DFT results

Crystal	Symmetry	Method	Result
InGa2P3	Imm2	PET-OMat-S (machine-learned potential)	conventional cell volume (12 atoms) 271.1 Å³
In3GaAs4	P-43m	PBE	conventional cell volume 224.9 Å³; number of formula units Z 1